DFT results

- Gd₃Mg₃PtGe₂ in P-62m, no. 189, 155Gd Mössbauer spectrum: DFT-r2SCAN isomer shift against a source in SmPd3 (Gd) 0.39 mm/s